Computed values

## SbAlSe2Te (R3m)
PET-OMAD-S+D3(BJ) (machine-learned potential) results
unit cell volume (hexagonal axes, Z = 3): 358.3 Å³
volume per atom: 23.89 Å³